Simulation summary

[DFT (r2SCAN)] Y4MgPd [F-43m]: incompressibility = 51 GPa
[DFT (r2SCAN)] YGa2Sb [P4/mmm]: incompressibility = 66 GPa
[PET-OMat-S (machine-learned potential)] AgAuNi10 [C2/m]: incompressibility = 182 GPa
[DFT (r2SCAN)] Sc4Ga3Ge [Pmm2]: incompressibility = 87 GPa
[DFT (r2SCAN)] NiPt2Sn4 [R-3m]: incompressibility = 119 GPa
[DFT-PBEsol] InGaAlN3 [P3m1]: incompressibility = 169 GPa
[r2SCAN+rVV10] C10H11BrO3 [Cc]: incompressibility = 13 GPa
[DFT (r2SCAN)] Sc2PdAu [P4/mmm]: incompressibility = 119 GPa
[DFT (r2SCAN)] CaNi2As2 [I4/mmm]: incompressibility = 93 GPa
[DFT (r2SCAN)] Ag8Zn2Al [C2/m]: incompressibility = 106 GPa
[DFT (r2SCAN)] Sr2MnRh3As4 [P-4m2]: incompressibility = 100 GPa
[PET-OMat-S (machine-learned potential)] Cu2MnGeSe3Te [Cm]: incompressibility = 54 GPa
[DFT (r2SCAN)] Hf2CN [P4/mmm]: incompressibility = 266 GPa
[r2SCAN+D4] dhcp lanthanum [P63/mmc]: incompressibility = 23 GPa [observed: bulk modulus = 24.5 GPa (isothermal, piston-cylinder compression)]
[DFT (r2SCAN)] La2Rh4AgSb3 [P-4m2]: incompressibility = 125 GPa
[MACE-MPA-0+D3(BJ) (machine-learned potential)] LiCu3O2 [P2]: incompressibility = 94 GPa
[DFT-PBEsol] HfZrZnIn [I4/mmm]: incompressibility = 110 GPa
[DFT-PBEsol] Pd2Cu3In2 [C2/m]: incompressibility = 140 GPa
[DFT (r2SCAN)] Ga8As7P [F-43m]: incompressibility = 74 GPa
[hybrid DFT (HSE06)] BaNbP2 [R-3m]: incompressibility = 89 GPa
[r2SCAN+U] β-cobalt tetraborate: incompressibility = 234 GPa
[DFT (r2SCAN)] YTiRuO6 [P21/c]: incompressibility = 192 GPa
[DFT (r2SCAN)] Ta3Si2 [P4/mbm]: incompressibility = 225 GPa
[DFT (r2SCAN)] La3Mg5Ag2 [P4/mbm]: incompressibility = 45 GPa